[DFT-r2SCAN] LaY₂Ni (P4/mmm): energy above the convex hull = 69 meV per atom, cohesive energy per atom = 4.33 eV per atom, DOS at E_F = 1.11 per eV per atom, bare Sommerfeld coefficient = 10.48 mJ/(mol K²), density = 5.72 g cm⁻³
[DFT-r2SCAN] Hf₂CuZn₁₆ (R3m): energy above the convex hull = 23 meV per atom, cohesive energy per atom = 2.25 eV per atom, DOS at E_F = 0.20 per eV per atom, bare Sommerfeld coefficient = 9.1 mJ/(mol K²), density = 8.89 g cm⁻³, formation energy per atom including spin-orbit coupling = -0.131 eV per atom